Calculated properties

When rhombohedral Zn3InGaS6 (No. 160) is calculated with MACE-MPA-0 (machine-learned potential), the volume of the conventional unit cell (hexagonal axes) is 701.0 Å³ and the number of formula units Z is 3.